DFT results

AlMoFe2 in Fm-3m
functional: DFT-r2SCAN
formation energy from the elements: -0.1 eV per atom

Au7RhTi4 in C2/m
functional: DFT-PBEsol
formation energy from the elements: -0.3 eV per atom

ZnNi5Fe2 in I4/mmm
functional: DFT-r2SCAN
formation energy from the elements: -0.1 eV per atom

Pd in Fm-3m, no spin
functional: r2SCAN+rVV10
formation energy from the elements: 0.0 eV per atom

InAlSe3 in P61
functional: r2SCAN+rVV10
formation energy from the elements: -0.8 eV per atom

CuPtNi2Sc4 in R-3m
functional: DFT-r2SCAN
formation energy from the elements: -0.6 eV per atom

Hf0.625Zr0.375SiO4 in I41/amd, random alloy
functional: DFT-r2SCAN
formation energy from the elements: -3.4 eV per atom

In3Sc9N2 in P-3m1
functional: DFT-r2SCAN
formation energy from the elements: -1.0 eV per atom

AlLa in Cmcm
functional: DFT-PBEsol
formation energy from the elements: -0.4 eV per atom

Fe2CoNi in P4/mmm
functional: DFT-r2SCAN
remark: doubtful: it includes the strain energy of another functional's geometry
formation energy from the elements: -0.1 eV per atom

NO6Zr2PF6 in I4_1md
functional: DFT-r2SCAN
formation energy from the elements: -2.7 eV per atom

ScNi6Ge4 in P-6m2
functional: DFT-r2SCAN
formation energy from the elements: -0.4 eV per atom

ScZrNiSi2 in C2/m
functional: DFT-r2SCAN
formation energy from the elements: -0.9 eV per atom

TiZrSSe3 in P3m1
functional: rVV10
formation energy from the elements: -1.1 eV per atom

NbIrNi4 in F-43m
functional: DFT-PBEsol
formation energy from the elements: -0.3 eV per atom

MgSnF6 in R-3, no spin
functional: DFT-r2SCAN
formation energy from the elements: -3.2 eV per atom

MoTiW2Te8 in P3m1
functional: rVV10
formation energy from the elements: -0.2 eV per atom

Hf3Te in I-4
functional: DFT-r2SCAN
formation energy from the elements: -0.4 eV per atom

Cr4AlGa in P4/nmm
functional: r2SCAN+rVV10
remark: doubtful: it includes the strain energy of another functional's geometry
formation energy from the elements: 0.1 eV per atom

CaSrF4 in R-3m
functional: DFT-PBEsol
formation energy from the elements: -4.0 eV per atom

Ba2CaWN4 in Fddd
functional: DFT-r2SCAN
formation energy from the elements: -1.2 eV per atom

AlB2-type thorium disilicide
functional: AM05
formation energy from the elements: -0.7 eV per atom
observed: formation enthalpy = -174.1 kJ/mol, or -0.6015 eV/atom (hexagonal, 298 K)

BeAg2GeTe4 in I-42m
functional: rVV10
remark: doubtful: it includes the strain energy of another functional's geometry
formation energy from the elements: 0.0 eV per atom

RuMn3Nb2 in P6_3/mmc
functional: DFT-r2SCAN
formation energy from the elements: -0.1 eV per atom